Computed values

| Compound | Space group | Method | Result |
|---|---|---|---|
| Fe6TaP4 | P-6m2 | DFT (r2SCAN) | PDOS(EF) of tantalum 5d orbitals per eV per atom of Ta 0.60; PDOS(EF) of iron 3d orbitals per eV per atom of Fe 0.75; PDOS(EF) of phosphorus 3p orbitals per eV per atom of P 0.13 |
| Al4Mn5Ta | P4/mmm | DFT (r2SCAN) | PDOS(EF) of tantalum 5d orbitals per eV per atom of Ta 0.53; PDOS(EF) of manganese 3d orbitals per eV per atom of Mn 0.43; PDOS(EF) of aluminum 3p orbitals per eV per atom of Al 0.21 |
| Y4Pd2Ag | R-3m | DFT (r2SCAN) | PDOS(EF) of yttrium 4d orbitals per eV per atom of Y 0.76; PDOS(EF) of palladium 4d orbitals per eV per atom of Pd 0.11; PDOS(EF) of silver 4d orbitals per eV per atom of Ag 0.081 |
| Ni2MgO4 | Pmmn | r²SCAN+U | PDOS(EF) of nickel 3d orbitals per eV per atom of Ni 0.032; PDOS(EF) of oxygen 2p orbitals per eV per atom of O 0.034 |
| TlCs2TeSe | P21/m | r²SCAN+rVV10 | PDOS(EF) of thallium 6s orbitals per eV per atom of Tl 0.16; PDOS(EF) of thallium 6p orbitals per eV per atom of Tl 0.074; PDOS(EF) of tellurium 5s orbitals per eV per atom of Te 0.014; PDOS(EF) of tellurium 5p orbitals per eV per atom of Te 0.26; PDOS(EF) of selenium 4p orbitals per eV per atom of Se 0.13 |
| Rh2HfAl | P4/mmm | DFT (r2SCAN) | PDOS(EF) of rhodium 4d orbitals per eV per atom of Rh 0.40; PDOS(EF) of hafnium 5d orbitals per eV per atom of Hf 0.35; PDOS(EF) of aluminum 3p orbitals per eV per atom of Al 0.20 |
| Al2AuRh | Amm2 | DFT (r2SCAN) | PDOS(EF) of rhodium 4d orbitals per eV per atom of Rh 0.51; PDOS(EF) of gold 5d orbitals per eV per atom of Au 0.092; PDOS(EF) of aluminum 3p orbitals per eV per atom of Al 0.25 |
| AlCu | Pmmn | DFT (r2SCAN) | PDOS(EF) of copper 3d orbitals per eV per atom of Cu 0.062; PDOS(EF) of aluminum 3p orbitals per eV per atom of Al 0.17 |
| RuThAsN | P4/nmm | DFT (r2SCAN) | PDOS(EF) of thorium 6d orbitals per eV per atom of Th 0.053; PDOS(EF) of thorium 5f orbitals per eV per atom of Th 0.033; PDOS(EF) of ruthenium 4d orbitals per eV per atom of Ru 0.65; PDOS(EF) of arsenic 4s orbitals per eV per atom of As 0.016; PDOS(EF) of arsenic 4p orbitals per eV per atom of As 0.14; PDOS(EF) of nitrogen 2p orbitals per eV per atom of N 0.032 |
| Ga2La2Si | C2/m | DFT (r2SCAN) | PDOS(EF) of lanthanum 5d orbitals per eV per atom of La 0.90; PDOS(EF) of lanthanum 4f orbitals per eV per atom of La 0.081; PDOS(EF) of gallium 4s orbitals per eV per atom of Ga 0.022; PDOS(EF) of gallium 4p orbitals per eV per atom of Ga 0.35; PDOS(EF) of silicon 3p orbitals per eV per atom of Si 0.12 |
| RhAcPO | P4/nmm | DFT (r2SCAN) | PDOS(EF) of actinium 6d orbitals per eV per atom of Ac 0.12; PDOS(EF) of actinium 5f orbitals per eV per atom of Ac 0.046; PDOS(EF) of rhodium 4d orbitals per eV per atom of Rh 0.55; PDOS(EF) of phosphorus 3p orbitals per eV per atom of P 0.34; PDOS(EF) of oxygen 2p orbitals per eV per atom of O 0.025 |
| WTi | Pmmn | DFT (r2SCAN) | PDOS(EF) of titanium 3d orbitals per eV per atom of Ti 1.16; PDOS(EF) of tungsten 5d orbitals per eV per atom of W 0.54 |
| Mn2RuIr6 | P-1 | DFT (r2SCAN) | PDOS(EF) of manganese 3d orbitals per eV per atom of Mn 0.60; PDOS(EF) of ruthenium 4d orbitals per eV per atom of Ru 1.10; PDOS(EF) of iridium 5d orbitals per eV per atom of Ir 0.91 |
| Fe5SiB2 | I4/mcm | DFT (r2SCAN) | PDOS(EF) of iron 3d orbitals per eV per atom of Fe 0.67; PDOS(EF) of silicon 3p orbitals per eV per atom of Si 0.15; PDOS(EF) of boron 2p orbitals per eV per atom of B 0.19 |
| InCuTh | F-43m | DFT (r2SCAN) | PDOS(EF) of thorium 6d orbitals per eV per atom of Th 0.077; PDOS(EF) of thorium 5f orbitals per eV per atom of Th 0.045; PDOS(EF) of copper 3d orbitals per eV per atom of Cu 0.015; PDOS(EF) of indium 5s orbitals per eV per atom of In 0.001; PDOS(EF) of indium 5p orbitals per eV per atom of In 0.14 |
| MnYB | P4/nmm | r²SCAN+rVV10 | PDOS(EF) of yttrium 4d orbitals per eV per atom of Y 0.69; PDOS(EF) of manganese 3d orbitals per eV per atom of Mn 0.62; PDOS(EF) of boron 2p orbitals per eV per atom of B 0.19 |
| MoSn2 | P6222 | DFT (r2SCAN) | PDOS(EF) of molybdenum 4d orbitals per eV per atom of Mo 0.74; PDOS(EF) of tin 5s orbitals per eV per atom of Sn 0.020; PDOS(EF) of tin 5p orbitals per eV per atom of Sn 0.18 |
| Pd2Ni2Ti2HfAs4 | Pm | DFT (r2SCAN) | PDOS(EF) of hafnium 5d orbitals per eV per atom of Hf 0.15; PDOS(EF) of titanium 3d orbitals per eV per atom of Ti 0.26; PDOS(EF) of nickel 3d orbitals per eV per atom of Ni 0.13; PDOS(EF) of palladium 4d orbitals per eV per atom of Pd 0.057; PDOS(EF) of arsenic 4s orbitals per eV per atom of As 0.004; PDOS(EF) of arsenic 4p orbitals per eV per atom of As 0.059 |
| GaNi7As2Te2 | I4/mmm | DFT (r2SCAN) | PDOS(EF) of tellurium 5p orbitals per eV per atom of Te 0.47 |
| Pd4CaBa2Ge3 | P-4m2 | DFT (r2SCAN) | PDOS(EF) of barium 5d orbitals per eV per atom of Ba 0.57; PDOS(EF) of calcium 3d orbitals per eV per atom of Ca 0.29; PDOS(EF) of palladium 4d orbitals per eV per atom of Pd 0.28; PDOS(EF) of germanium 4s orbitals per eV per atom of Ge 0.042; PDOS(EF) of germanium 4p orbitals per eV per atom of Ge 0.71 |
| HfMo | Imma | DFT (r2SCAN) | PDOS(EF) of hafnium 5d orbitals per eV per atom of Hf 0.71; PDOS(EF) of molybdenum 4d orbitals per eV per atom of Mo 0.75 |
| Fe3S | I-4 | DFT (r2SCAN) | PDOS(EF) of iron 3d orbitals per eV per atom of Fe 0.38; PDOS(EF) of sulfur 3p orbitals per eV per atom of S 0.075 |